[PBEsol] Fe₂GaNb₂Ru₂Ti (space group #115): bulk modulus = 228 GPa
[r2SCAN] Ac₂MgO₆Rh (space group #14): states at the Fermi level per eV per atom of its element (Rh 4d) = 0.92, states at the Fermi level per eV per atom of its element (Ac 6d) = 0.029, states at the Fermi level per eV per atom of its element (Ac 5f) = 0.011, states at the Fermi level per eV per atom of its element (O 2p) = 0.11
[r2SCAN+rVV10] AgGa₂LiTe₄ (space group #121): shear modulus = 16 GPa, Young's modulus = 41 GPa
[r2SCAN] CaPaNi2P2 (space group P-3m1): states at the Fermi level per eV per atom of its element (Ca 3d) = 0.27, states at the Fermi level per eV per atom of its element (Pa 6d) = 0.88, states at the Fermi level per eV per atom of its element (Pa 5f) = 0.96, states at the Fermi level per eV per atom of its element (Ni 3d) = 0.37, states at the Fermi level per eV per atom of its element (P 3p) = 0.14
[HSE06] monoclinic Ga₂O₃, V_Ga–Hᵢ pair (remark: v_Ga–H_i can rearrange into a lower defect): transition level above valence band (-1/-2) = 2.13 eV, transition level below conduction band (-1/-2) = 2.05 eV
[HSE06] MgGeP2 (space group I-42d), +2% biaxial strain in the (001) plane: calculated smallest direct gap = 1.931 eV, hole mass (harmonic mean over directions) = 0.291 m_e, median energy of the optical transitions = 5.309 eV, energy relative to the unstrained cell = 4.467 meV/atom, mean in-plane stress, positive in tension = 1.635 GPa [measured: unstrained MgGeP2 (sphalerite, F-43m): band gap = 2.0 eV]
[r2SCAN] ordered Mg₂Sn₀.₇₅Si₀.₂₅ (space group #221): energy above hull = 14 meV/atom, cohesive energy = 2.58 eV/atom, density = 3.26 g/cm³, formation energy with spin-orbit coupling = -0.233 eV/atom
[r2SCAN] IrRh₄Ti (space group #65): interband ε2 (0.5 eV) = 139, interband ε2 (0.75 eV) = 95, interband ε2 (1 eV) = 72, interband ε2 (1.25 eV) = 63, interband ε2 (1.5 eV) = 56, interband ε2 (2 eV) = 38
[rVV10] Na2PtIBr5 (space group P1) (remark: doubtful): electron effective mass = 1.59 m_e
[HSE06] amorphous Al2SiO5, interstitial Ag (remark: this method missed its lab check; a learned potential made the glass; HSE06 spreads holes too much in silica): standard deviation over sites of the vertical level above valence band (charge 0 to +1) = 0.30 eV, standard deviation over sites of the vertical level above valence band (charge 0 to -1) = 0.15 eV, standard deviation over sites of the vertical level above valence band (charge -1 to 0) = 0.36 eV
[r2SCAN+rVV10] Rb2NpSbTe4 (space group P2/m), 121Sb Mössbauer spectrum: isomer shift against InSb (Sb) = -7.19 mm/s, quadrupole coupling (Sb) = -1.67 mm/s, field gradient Vzz (Sb) = 3.82 ×10²¹ V/m², field gradient's asymmetry (Sb) = 0.79
[r2SCAN] Ni₆RuZn (space group #141): largest atomic moment = 1.26 μB, magnetisation = 0.65 T, size of the spin polarisation at Fermi level = 52 %, lead of parallel spins over the best other order = 11 meV per magnetic atom
[r2SCAN] Ba₃PSb₂ (space group #189): shear modulus = 16 GPa, Young's modulus = 42 GPa
[r2SCAN] Bi4P3Se (space group Pm): volume = 27 Å³/atom
[HSE06 + spin-orbit coupling] Cs₂Te₂ (space group #55), negative charge carriers (e⁻): Seebeck coefficient at 900 K (doping 1e+18 per cm³) = -724 μV/K, Seebeck coefficient at 900 K (doping 1e+19 per cm³) = -526 μV/K, Seebeck coefficient at 900 K (doping 1e+20 per cm³) = -329 μV/K, Seebeck coefficient at 900 K (doping 1e+21 per cm³) = -144 μV/K
[r2SCAN] Ga₂Pt₄Sr (space group #136): states at Fermi level with spin-orbit coupling = 0.39 per eV per atom
[PBEsol] ScHf2Fe9 (space group R-3m), +3% biaxial strain in the (0001) plane: magnetic moment = 1.2 μB/atom
[r2SCAN] CeIn₃Na₄S₈ (space group #166): electrons per atom (filled shells, Ce 5d) = 1.7, electrons per atom (filled shells, In 5s) = 0.9, band centre from the Fermi level (filled shells, In 5s) = -7.38 eV, electrons per atom (filled shells, In 5p) = 1.5
[r2SCAN] Ga₃Ti₄Zn (space group #69): volume = 15 Å³/atom
[r2SCAN0] In3AlAs2Sb2 (space group Pmm2): calculated band gap = 1.5 eV
[r2SCAN+U] CaF₆FeMn (space group #102): magnetic moment = 0.1 μB/atom
[r2SCAN] In₃IrSc₄ (space group #123): colour CIELAB (L*) = 75, colour CIELAB (a*) = -1, colour CIELAB (b*) = 3, colour CIELAB (C*) = 3
[r2SCAN] CaMgO₄Si (space group #62): formation energy = -3.2 eV/atom [measured: formation enthalpy = -2251 kJ/mol, or -3.3329 eV/atom (monticellite, 298 K)]
[r2SCAN] Al₃RuY₂ (space group #194): shear modulus = 65.6 GPa, Young's modulus = 163 GPa, Poisson ratio = 0.24, density = 5.19 g/cm³, hydrostatic bulk modulus = 104 GPa, universal anisotropy index = 0.15
[r2SCAN] BeMgSe₂ (space group #122): electronic permittivity = 4.94, ionic permittivity = 2.65, refractive index = 2.22, birefringence = 0.007, reflectance below the gap = 0.144, electronic polarisability = 11.6 Å³ per formula unit
[PBEsol] Ca3YLu2Ni6 (space group Cmmm), on the lattice of Ca3YLu2Rh6: lowest optical phonon at the zone centre (negative if imaginary) = 58.39 cm⁻¹
[AK13] Ba₂GaO₆Sb (space group #225): electron effective mass = 0.19 m_e
[r2SCAN+U] Fe₃O₂₄P₆Sb₂Ti (space group #1): nearest neighbours (P–O) = 1.50 Å, nearest neighbours (Fe–O) = 1.86 Å, nearest neighbours (Ti–O) = 1.93 Å, nearest neighbours (Sb–O) = 2.03 Å
[HSE06] Zr2PdGe2 (space group P4/mbm), (100) surface, 9.9 Å film: density of states within about 0.2 eV of the Fermi level = 0.509 states/eV per atom
[r2SCAN+rVV10 with HSE06 band edges] HfS₂(0001)/hexagonal BN(0001): valence offset (film less substrate) = -0.13 eV, conduction offset (film less substrate) = -3.80 eV
[r2SCAN] Hf2VGa2 (space group P4/mbm): calculated band gap with spin-orbit coupling = 0.00 eV
[PBEsol] LiRhSe₂ (space group #160) (remark: doubtful): mean electronic relative permittivity = 13.84, long-wavelength refractive index (mean over directions) = 3.720